Calculated properties

amorphous Si55C45 at 2.680 g/cm³ by r2SCAN+rVV10 (remark: a learned potential made the glass) => Cahill-Watson-Pohl minimum thermal conductivity at T = 300 K 1.5 W/m·K, Cahill-Pohl lower limit to the thermal conductivity at high T 2.2 W/m·K, speed of sound (longitudinal) 9.73 km s⁻¹, shear wave velocity 6.20 km s⁻¹
SrSiF (R-3m), at 300 K by r²SCAN => lattice contribution to the thermal conductivity parallel to a 9.7 W/m·K, lattice contribution to the b-axis thermal conductivity 9.7 W/m·K, κph ∥ c 5.5 W/m·K